Simulation summary

Compound & Symmetry & Method & Result \\
\hline
hexagonal Al$_{6}$CuNi & P-6m2, No. 187 & RPBE & volume of the unit cell 125.3 Å³; number of formula units Z 1; volume per atom 15.66 Å³ \\
trigonal Cu$_{2}$SbBr & P3m1, No. 156 & DFT (LDA) & volume of the unit cell 271.0 Å³; number of formula units Z 3 \\
orthorhombic Bi$_{2}$Cs$_{2}$O$_{5}$ & Imma, No. 74 & DFT-HSE06 & volume of the unit cell (36 atoms) 675.7 Å³ \\
CsHPO3F & P-1 & DFT-r2SCAN & volume of the unit cell 227.9 Å³; number of formula units Z 2 \\
Cu2CaSiTe4 & I-42m & B3LYP & volume of the unit cell (16 atoms) 504.3 Å³; volume per atom 31.52 Å³ \\
rock-salt TiN & Fm-3m & MACE-MPA-0 (machine-learned potential) & volume of the unit cell 76.22 Å³; number of atoms in the cell 8 \\
trigonal Bi$_{8}$Se & P-3m1, No. 164 & r2SCAN+rVV10 & volume of the unit cell 295.0 Å³; number of formula units Z 1; volume per atom 32.78 Å³ \\
Sr2NCl & R-3m & optB86b-vdW & volume of the unit cell (hexagonal axes, 12 atoms) 272.0 Å³; volume per atom 22.67 Å³ \\
triclinic NaSbBr$_{3}$F & P-1, No. 2 & DFT-r2SCAN & volume of the unit cell 336.7 Å³; number of atoms in the cell 12; volume per atom 28.06 Å³ \\
Ba2LaPaO6 & Fm-3m & DFT-HSE06 & volume of the unit cell 735.2 Å³; number of atoms in the cell 40; volume per atom 18.38 Å³ \\
orthorhombic PtZnYGe$_{2}$ & F222, No. 22 & HSE03 & volume of the unit cell (20 atoms) 361.0 Å³ \\
NbP2 & C2/m & DFT-PBE & volume of the unit cell 193.0 Å³; number of formula units Z 4 \\
tetragonal Co$_{2}$CsS$_{2}$ & I4/mmm, No. 139 & PET-OMat-S (machine-learned potential) & volume of the unit cell (10 atoms) 200.5 Å³ \\
Ca4Ni4Ga & C2/m & HISS & volume of the unit cell (18 atoms) 368.6 Å³ \\
orthorhombic InK$_{3}$P$_{2}$ & Ibam, No. 72 & r2SCAN+rVV10 & volume of the unit cell (24 atoms) 739.2 Å³ \\
rhombohedral CsSmSe$_{2}$ & R-3m, No. 166 & PBEsol+U & volume of the unit cell (hexagonal axes, 12 atoms) 409.0 Å³ \\
rhombohedral Pd$_{3}$PtSr$_{2}$ & R-3m, No. 166 & PET-MAD-S 1.6 (machine-learned potential) & volume of the unit cell (hexagonal axes, Z = 3) 363.2 Å³; volume per atom 20.18 Å³ \\
cubic BaO & F-43m, No. 216 & DFT-r2SCAN & volume of the unit cell 208.0 Å³; number of atoms in the cell 8 \\
Ta3MoN2 & P3m1 & r2SCAN+rVV10 & volume of the unit cell 77.99 Å³; number of atoms in the cell 6 \\
RuPd & P4/mmm & PET-OMAD-S (machine-learned potential) & volume of the unit cell (2 atoms) 27.79 Å³ \\
cubic Co & Fm-3m, No. 225 & DFT-r2SCAN & volume of the unit cell 43.24 Å³; number of atoms in the cell 4; volume per atom 10.81 Å³ \\
cubic GeFe$_{2}$O$_{4}$ & Fd-3m, No. 227 & CHGNet 0.3.0 (machine-learned potential) & volume of the unit cell (56 atoms) 619.2 Å³ \\
CdSn3Te4 & Pm-3m & PET-OMat-S (machine-learned potential) & volume of the unit cell 254.5 Å³; number of atoms in the cell 8 \\
orthorhombic Sn$_{6}$Mg$_{5}$ & Immm, No. 71 & DFT-r2SCAN & volume of the unit cell 541.6 Å³; number of formula units Z 2 \\